Simulation summary

r2SCAN predicts that ZrAuZn4 [#191] has a nearest neighbours (Zn–Zn) of 2.48 Å, a nearest neighbours (Au–Zn) of 2.88 Å and a nearest neighbours (Zr–Zn) of 2.92 Å.
r2SCAN+rVV10 predicts that BaNiScTe3 [#12] has a nearest neighbours (Ni–Te) of 2.54 Å, a nearest neighbours (Sc–Te) of 2.87 Å and a nearest neighbours (Ba–Te) of 3.45 Å.
r2SCAN predicts that LaFePdSb2 [#11] has a nearest neighbours (Fe–Sb) of 2.54 Å, a nearest neighbours (Pd–Sb) of 2.70 Å and a nearest neighbours (La–Pd) of 3.21 Å.
r2SCAN+rVV10 predicts that Cs3AgHg2Cl8 [P-3m1] has a nearest neighbours (Hg–Cl) of 2.40 Å, a nearest neighbours (Ag–Cl) of 2.68 Å and a nearest neighbours (Cs–Cl) of 3.29 Å.
r2SCAN gives Y2Sc [P-62m] a nearest neighbours (Y–Sc) of 3.34 Å.
r2SCAN gives La2RhCu [#11] a nearest neighbours (Rh–Cu) of 2.83 Å, a nearest neighbours (La–Rh) of 2.99 Å and a nearest neighbours (La–Cu) of 3.01 Å.
r2SCAN predicts that BaTi5O11 [P21/c] has a nearest neighbours (Ti–O) of 1.79 Å and a nearest neighbours (Ba–O) of 2.67 Å.
r2SCAN gives GeSi2P4 [#111] a nearest neighbours (Si–P) of 2.28 Å and a nearest neighbours (Ge–P) of 2.35 Å.
r2SCAN gives Y3Au4Ge2Si2 [Immm] a nearest neighbours (Ge–Ge) of 2.58 Å, a nearest neighbours (Au–Ge) of 2.59 Å, a nearest neighbours (Au–Si) of 2.63 Å, a nearest neighbours (Y–Au) of 3.05 Å and a nearest neighbours (Y–Ge) of 3.06 Å.
r2SCAN+rVV10 predicts that C24H30N6O6S4 [#2] has a nearest neighbours (H–N) of 1.01 Å, a nearest neighbours (C–H) of 1.08 Å, a nearest neighbours (C–N) of 1.33 Å, a nearest neighbours (C–C) of 1.37 Å, a nearest neighbours (O–S) of 1.46 Å and a nearest neighbours (C–S) of 1.71 Å.
r2SCAN predicts that Ca3Cu2In9 [#71] has a nearest neighbours (Cu–In) of 2.75 Å, a nearest neighbours (In–In) of 2.88 Å, a nearest neighbours (Ca–Cu) of 3.32 Å and a nearest neighbours (Ca–In) of 3.37 Å.
r2SCAN+U gives RbCeCr2O8 [#12] a nearest neighbours (Cr–O) of 1.60 Å, a nearest neighbours (Ce–O) of 2.36 Å and a nearest neighbours (Rb–O) of 2.95 Å.
r2SCAN predicts that MnCuZn4 [#123] has a nearest neighbours (Cu–Zn) of 2.53 Å, a nearest neighbours (Zn–Zn) of 2.65 Å and a nearest neighbours (Mn–Zn) of 2.69 Å.
r2SCAN gives triclinic neodymium orthoborate a nearest neighbours (B–O) of 1.35 Å and a nearest neighbours (Nd–O) of 2.33 Å.
r2SCAN gives Ti2TaIn [#123] a nearest neighbours (Ti–Ta) of 2.81 Å and a nearest neighbours (Ti–In) of 2.96 Å.
r2SCAN predicts that dysprosium gallium garnet (DGG) has a nearest neighbours (Ga–O) of 1.84 Å and a nearest neighbours (Dy–O) of 2.34 Å.
r2SCAN predicts that SrAl2Si2 [#164] has a nearest neighbours (Al–Si) of 2.53 Å and a nearest neighbours (Sr–Si) of 3.18 Å.
r2SCAN+rVV10 gives C20H26CuN4O8 [P-1] a nearest neighbours (H–O) of 0.99 Å, a nearest neighbours (H–C) of 1.08 Å, a nearest neighbours (C–O) of 1.24 Å, a nearest neighbours (N–C) of 1.29 Å, a nearest neighbours (C–C) of 1.38 Å and a nearest neighbours (Cu–O) of 1.92 Å.
r2SCAN gives SrNiPdSn2 [#119] a nearest neighbours (Ni–Sn) of 2.59 Å, a nearest neighbours (Pd–Sn) of 2.59 Å and a nearest neighbours (Sr–Ni) of 3.55 Å.
r2SCAN predicts that 9R-BaRuO3 [R-3m] has a nearest neighbours (Ru–O) of 1.98 Å and a nearest neighbours (Ba–O) of 2.89 Å.
r2SCAN+rVV10 gives Rb2BeGeCl6 [R3m] a nearest neighbours (Be–Cl) of 1.92 Å, a nearest neighbours (Ge–Cl) of 2.35 Å and a nearest neighbours (Rb–Cl) of 3.44 Å.
r2SCAN+rVV10 gives Ba3GeCl2 [#71] a nearest neighbours (Ba–Ge) of 3.24 Å and a nearest neighbours (Ba–Cl) of 3.26 Å.
r2SCAN gives Ca8CuSn2 [#12] a nearest neighbours (Ca–Cu) of 3.04 Å and a nearest neighbours (Ca–Sn) of 3.20 Å.
r2SCAN gives Ti3NiIr2ZnAl2 [#38] a nearest neighbours (Ni–Al) of 2.40 Å, a nearest neighbours (Ni–Zn) of 2.45 Å, a nearest neighbours (Ir–Al) of 2.63 Å and a nearest neighbours (Ti–Ir) of 2.66 Å.
r2SCAN gives La2AgGa [#225] a nearest neighbours (La–Ag) of 3.30 Å and a nearest neighbours (La–Ga) of 3.30 Å.
r2SCAN predicts that V2Fe3Al [P4/mmm] has a nearest neighbours (V–Fe) of 2.42 Å and a nearest neighbours (Fe–Al) of 2.52 Å.
r2SCAN+rVV10 gives Na2LiPbBr5 [Cmc21] a nearest neighbours (Li–Br) of 2.42 Å, a nearest neighbours (Na–Br) of 2.89 Å and a nearest neighbours (Pb–Br) of 3.00 Å.
r2SCAN gives NbNi4In [#63] a nearest neighbours (Ni–Ni) of 2.45 Å, a nearest neighbours (Nb–Ni) of 2.50 Å and a nearest neighbours (Ni–In) of 2.63 Å.
r2SCAN gives Ti2MoNi9 [#123] a nearest neighbours (Ti–Ni) of 2.52 Å, a nearest neighbours (Mo–Ni) of 2.53 Å and a nearest neighbours (Ni–Ni) of 2.53 Å.
r2SCAN+rVV10 predicts that C6H4N3Cl [P-1] has a nearest neighbours (C–H) of 1.08 Å, a nearest neighbours (C–N) of 1.32 Å and a nearest neighbours (C–Cl) of 1.69 Å.
r2SCAN gives PtCuAg2 [#99] a nearest neighbours (Pt–Cu) of 2.59 Å, a nearest neighbours (Cu–Ag) of 2.69 Å and a nearest neighbours (Ag–Ag) of 2.84 Å.
r2SCAN predicts that Ca2MgIr3Ga4 [#115] has a nearest neighbours (Ir–Ga) of 2.47 Å, a nearest neighbours (Mg–Ga) of 2.61 Å and a nearest neighbours (Ca–Ir) of 3.12 Å.